Simulation summary

tetragonal Ba3Tm2O5Cl2 [I4/mmm, no. 139] by r2SCAN → maximum atom-resolved spin moment 1.875 μB
cubic SrMnGa3 [Pm-3m, no. 221] by LDA → maximum atom-resolved spin moment 0.968 μB
tetragonal Ru6CoNi3 [P4mm, no. 99], -3.6% biaxial strain in the (001) plane, other dimensions held by SOGGA (remark: doubtful) → maximum atom-resolved spin moment 0.587 μB
rhombohedral SrFeBi2O6 [R3, no. 146], spins up-up-down by sX-LDA → maximum atom-resolved spin moment 4.536 μB
orthorhombic FeAs2O [Pmc21, no. 26], -3.6% uniaxial strain along [100] by SOGGA → maximum atom-resolved spin moment 3.064 μB
cubic Cs2RbFeF6 [Fm-3m, no. 225] by r2SCAN → maximum atom-resolved spin moment 4.174 μB
tetragonal LaCrCl2F4 [I4/mmm, no. 139] by HSE06 → maximum atom-resolved spin moment 2.573 μB
rhombohedral GdInO3 [R-3c, no. 167] by PBEsol → maximum atom-resolved spin moment 6.837 μB
BaTiO3 [C2221], Mo substituting for Ti (site 1 of 2), 1 in 6 by r2SCAN (remark: doubtful) → maximum atom-resolved spin moment 1.066 μB
tetragonal GdCdAsO [P4/nmm, no. 129], -2.4% biaxial strain in the (001) plane by r2SCAN → maximum atom-resolved spin moment 6.752 μB, ΔE vs. the undeformed cell 13.15 meV per atom, avg. in-plane stress (+ = tension) -4.657 GPa
trigonal Ba3MgFe2O9 [P-3m1, no. 164] by GAM → maximum atom-resolved spin moment 2.554 μB
MoN2F4 [P-1], -1.6% uniaxial strain along [100] by HISS → maximum atom-resolved spin moment 1.236 μB
Cd2CuP2O8 [P-1], (001) surface, 19.5 Å film by LDA → maximum atom-resolved spin moment 0.588 μB
rhombohedral LiFeHf2O6 [R3, no. 146] by vdW-DF-cx+U → maximum atom-resolved spin moment 4.295 μB
monoclinic BaV3O8 [C2/m, no. 12], on the lattice of CaV3O8 by HSE06 → maximum atom-resolved spin moment 0.933 μB
tetragonal Mn2CuGe [P4/mmm, no. 123], spins parallel by AM05 → maximum atom-resolved spin moment 2.546 μB